Calculated properties

Within DFT-r2SCAN, a TaPd2Cu(100) slab [I4/mmm, #139] (7.7 Å thin film) is found to have a mean nearest-neighbour distance of 2.638 angstrom, a z_max − z_min of the slab's atomic positions of 5.792 angstrom and a minimum interatomic distance of 2.629 angstrom.
Within r²SCAN+rVV10, barium cyanate [R-3c, #167] is found to have a magnetic moment of 0.00 μB per atom.
Within DFT-r2SCAN, ordered Mg1.5Zn0.5In [P4/mmm, #123] is found to have a DOS at the Fermi level of 0.36 per eV per atom.
The Bi(Hf) defect (5-fold site) in Hf3S4Te2 [C2/m, #12] (1 out of 9) was studied in rVV10, where its energy of substitution equals 3.55 eV.
Co10SnB3 [Fm-3m, #225] was studied in DFT-r2SCAN, where its magnetic moment equals 0.81 μB per atom.
ordered Ba3In0.5Al0.5 [I4/mmm, #139] was studied in DFT-r2SCAN, where its partial DOS of Ba 5d states at EF per eV and Ba atom equals 0.60, its partial DOS of In 5s states at EF per eV and In atom equals 0.040, its partial DOS of In 5p states at EF per eV and In atom equals 0.56 and its partial DOS of Al 3p states at EF per eV and Al atom equals 0.58.
Within r²SCANh, Cs2LiBiCl6 [Fm-3m, #225] is found to have a calculated VBM–CBM gap of 4.66 eV.
Within r²SCAN+rVV10, the hexagonal Hf3Al3C5(0001)/cubic CaS(100) interface (remark: this method failed a lab check: work of separation) is found to have a separation work of 0.891 J m-2.